DFT results

| Formula | Symmetry | Method | Computed band gap [eV] |
|---|---|---|---|
| CsIF2 | P63/mmc | HSE | 3.93 |
| rhombohedral Tl3(SeO4)2 | R-3m, #166 | r²SCAN+rVV10 | 0.00 |